Q: What does r²SCAN+U+rVV10 give for the iron rhenium oxide FeRe₂O₈ (No. 12)?
A: The energy above hull is 0.0 meV/atom, the density is 5.82 g/cm³ and the formation energy with spin-orbit coupling is -1.759 eV/atom.

Task: estimate the HSE06 hybrid DFT result for Sr2MnO4 (P21/c).
Answer: calculated band gap 2.46 eV

Q: What does r2SCAN meta-GGA give for intermetallic LaAgSn (No. 186)?
A: The sunlight absorbed by an opaque piece is 47 %, the daylight through a 10 nm film is 24 %, the width of hyperbolic range is 0.00 eV and the mean interband ε2 from 800 to 2500 nm is 18.

Q: What does r²SCAN+U give for the rubidium barium chromium fluoride Rb₂BaCr₃F₁₂ (No. 166)?
A: The volume is 16.0 Å³/atom.

Task: estimate the r2SCAN meta-GGA result for intermetallic Nb₂CrMn (No. 123).
Answer: unscreened plasma energy of free electrons 5.92 eV, lowest plasmon 11.18 eV, sunlight absorbed by an opaque piece 39 %, daylight through a 10 nm film 11 %, width of hyperbolic range 0.00 eV and mean interband ε2 from 800 to 2500 nm 28

Q: What does r2SCAN meta-GGA give for Ga₄B₃Sb₇ (No. 160) (remark: metallic, and in good metals electrons carry most of the heat; the lattice part leaves out scattering by electrons, so may be too high)?
A: The lowest optical phonon at the zone centre (negative if imaginary) is 32.19 cm⁻¹ and the lattice thermal conductivity along the c axis at 300 K is 19.25 W/(m K).

Task: estimate the r²SCAN+rVV10 result for C12H32S2Si4 (P-1).
Answer: energy above hull 116 meV/atom, cohesive energy 4.03 eV/atom and density 1.20 g/cm³

Task: estimate the r2SCAN meta-GGA result for the rubidium neodymium oxide RbNdO₂ (No. 166).
Answer: electron Frohlich coupling 2.74, electron polaron binding 159 meV, electron polaron mass 1.1 m_e and mean longitudinal polar phonon 56 meV